## RbInSiO4 (space group P31c)
r²SCAN results
average Bader charge of Rb: 0.88 e
average Bader charge of In: 1.96 e
average Bader charge of Si: 3.32 e
average Bader charge of O: -1.54 e

## C2H8Cl2CoN4S2 (space group Cc)
r2SCAN+rVV10 results
volume per atom: 13 A^3/atom

## CoGaGe (110) (space group F-43m), 9.8 Å thick
LDA results
DOS near E_F (about ±0.2 eV): 0.693 states/eV per atom

## Zn3(AsO4)2 (space group C2/c)
r²SCAN results
hole effective mass along b: 3.6 mₑ
m_h* at 11° from [10−1]: 5.8 mₑ
m_h* at 21° from [101]: 9.7 mₑ

## MgY2ScP (space group P4/mmm)
SevenNet-0 (machine-learned potential) results
C44: 11.51 GPa
VRH Poisson's ratio: 0.322
longitudinal sound velocity v_l (polycrystalline): 5.109 km/s
transverse elastic wave velocity in the polycrystal: 2.619 km/s
Θ_D (elastic): 287.4 K

## beta-Ga2O3 (space group C2/m), (001) plane strained biaxially by -2%
GGA-PBEsol results
lowest optical phonon frequency at Γ (imaginary shown as negative): 105.3 1/cm
direction-averaged optical dielectric constant: 4.154
orientationally averaged refractive index in the long-wavelength limit: 2.038
experimental value: unstrained Ga2O3 (β, C2/m): electronic permittivity 3.53, refractive index 1.89

## RbInSnBr6 (space group P312)
r2SCAN+rVV10 results
effective hole mass parallel to the ab plane: 7.5 mₑ
effective hole mass along the crystallographic c axis: 5.3 mₑ

## La2Rh2Zn (space group C2/c)
r²SCAN results
average Bader volume of La: 22.4 Å³
average Bader volume of Rh: 23.4 Å³
average Bader volume of Zn: 18.4 Å³

## InTi3N2 (space group P63/mmc)
r²SCAN results
In-site V_zz: -21.5 ×10²¹ V/m²
EFG asymmetry parameter η at the In site: 0.00
absolute value of the nuclear quadrupole coupling constant of indium: 401 MHz
highest zero-field quadrupole resonance frequency of the In nuclei: 66.8 MHz
N-site V_zz: 0.13 ×10²¹ V/m²
EFG asymmetry parameter η at the N site: 0.00

## Ti4MoNi (space group P4/mmm), (110) surface, 8.7 Å film
r²SCAN results
vacuum work function: 4.3 eV

## MnRh4Zn2Sn (space group P4/mmm)
r²SCAN results
Mn-site V_zz: -0.11 ×10²¹ V/m²
EFG asymmetry parameter η at the Mn site: 0.65
absolute value of the nuclear quadrupole coupling constant of manganese: 0.908 MHz
highest zero-field quadrupole resonance frequency of the Mn nuclei: 0.255 MHz
Rh-site V_zz: 1.51 ×10²¹ V/m²
EFG asymmetry parameter η at the Rh site: 0.44

## NbSb (space group P213)
WC results
volume per atom: 20 A^3/atom

## Cd3ZnS3Te (space group P3m1), at a pressure of 4 GPa
TPSSh results
calculated E_g (direct): 0.574 eV

## Ag2AuPS4 (space group Fmm2)
r²SCAN results
remark: has imaginary modes
optical permittivity ε_opt: 6.89
RI: 2.62
refractive index anisotropy (Δn): 0.253
reflectivity below the band gap: 0.201
electronic polarizability α_e: 28.2 Å³ per formula unit
highest polar longitudinal optical phonon frequency: 595 1/cm

## C2H10GaN (space group C2/c)
r2SCAN+rVV10 shifted to the HSE06 gap results
direct absorption edge (α = 1 μm⁻¹): 6.51 eV
calculated onset energy in excess of the band gap E_g: 0.08 eV
direct absorption edge (α = 10 μm⁻¹): 6.80 eV
absorption coefficient at 589 nm from direct transitions: 0.00 per μm
limiting efficiency of a 0.5-micrometre-thick solar cell based on the direct absorption spectrum: 0.0 %

## NaLi2Y3S6 (space group C2/m)
GGA-PBEsol results
transverse elastic wave velocity in the polycrystal: 3.084 km/s
Θ_D (elastic): 371.9 K